Simulation summary

With r2SCAN, we obtain for cubic O12PuSb4 (Im-3, #204) a magnetic moment of 4.00 μB/formula unit.